First-principles data

Within r²SCAN, tetragonal Ir2ZnAl in P4/mmm is found to have an E − E(Fm-3m ordering) of 17.48 meV atom⁻¹.